Computed values

Ba2Zn3CdO6 [C2]
functional: SevenNet-l3i5 (machine-learned potential)
lowest optical-branch frequency at the BZ center (negative for an imaginary mode): 48.58 cm-1

Ti4ZnInN2 [P-6m2], -3% uniaxial strain along [1-100]
functional: DFT-r2SCAN
lowest optical-branch frequency at the BZ center (negative for an imaginary mode): 78.20 cm-1